Simulation summary

r2SCAN with HSE06 band edges run on monoclinic GeAs2O4 (P21/c), V_Ge center (remark: further charges may be stable) finished: transition level above valence band (-1/-2) = 1.67 eV, transition level below conduction band (-1/-2) = 2.31 eV
r2SCAN with HSE06 band edges run on Na8GeAs4 (Fd-3m), interstitial As finished: transition level above valence band (+1/0) = 0.57 eV, transition level below conduction band (+1/0) = 0.14 eV
r2SCAN with HSE06 band edges run on monoclinic Li3SbO4 (P2/c), O_i center (remark: further charges may be stable) finished: transition level above valence band (+1/0) = 1.91 eV, transition level below conduction band (+1/0) = 3.24 eV, transition level above valence band (0/-2) = 4.12 eV, transition level below conduction band (0/-2) = 1.03 eV
HSE06 run on calcium ferrite-type SrSc2O4, N_O center, site 4c at 0.29 0.25 0.84 (remark: further charges may be stable) finished: transition level above valence band (+3/+2) = 0.16 eV, transition level below conduction band (+3/+2) = 4.99 eV, transition level above valence band (+2/0) = 0.90 eV, transition level below conduction band (+2/0) = 4.25 eV, transition level above valence band (0/-1) = 1.93 eV, transition level below conduction band (0/-1) = 3.22 eV
DD-RSH-CAM run on La2SiO5 (P21/c), interstitial O finished: transition level above valence band (+2/+1) = 1.46 eV, transition level below conduction band (+2/+1) = 6.25 eV, transition level above valence band (+1/0) = 2.08 eV, transition level below conduction band (+1/0) = 5.63 eV, transition level above valence band (0/-2) = 4.23 eV, transition level below conduction band (0/-2) = 3.48 eV
HSE06 run on Ca2ZrO4 (Pbam), O vacancy, site 4g at 0.23 0.04 0 (remark: further charges may be stable) finished: transition level above valence band (+2/+1) = 3.27 eV, transition level below conduction band (+2/+1) = 2.20 eV, transition level above valence band (+1/0) = 4.14 eV, transition level below conduction band (+1/0) = 1.33 eV
r2SCAN+rVV10 with HSE06 band edges run on alpha-La2S3, V_La center, site 4c at 0.14 0.25 0.2 (remark: further charges may be stable) finished: transition level above valence band (+3/+1) = 0.43 eV, transition level below conduction band (+3/+1) = 1.30 eV, transition level above valence band (+1/-1) = 0.76 eV, transition level below conduction band (+1/-1) = 0.97 eV, transition level above valence band (-1/-3) = 0.84 eV, transition level below conduction band (-1/-3) = 0.89 eV
DD-RSH-CAM run on tetragonal Ba2TeSe2 (I4/mmm), I_Se center (remark: further charges may be stable) finished: transition level above valence band (+1/-1) = 1.59 eV, transition level below conduction band (+1/-1) = 0.67 eV
HSE06 run on LiMg2RuH7 (P63/mmc), Tb on Li's site (remark: 4f levels left out) finished: transition level above valence band (+2/+1) = 3.68 eV, transition level below conduction band (+2/+1) = 0.86 eV, transition level above valence band (+1/0) = 3.94 eV, transition level below conduction band (+1/0) = 0.60 eV
r2SCAN with HSE06 band edges run on hexagonal Ca3Ge4 (P63/m), B_Ge center, site 2d at 2/3 1/3 0.25 finished: transition level above valence band (0/-1) = 0.02 eV, transition level below conduction band (0/-1) = 0.68 eV
r2SCAN+rVV10 with HSE06 band edges run on monoclinic Tl2HfSe3 (P21/m), Se_Tl center, site 2e at 0.06 0.25 0.16 finished: transition level above valence band (+1/-1) = 0.11 eV, transition level below conduction band (+1/-1) = 0.92 eV
r2SCAN with HSE06 band edges run on 4H-AlN, N_i center (remark: further charges may be stable) finished: transition level above valence band (0/-1) = 2.78 eV, transition level below conduction band (0/-1) = 2.53 eV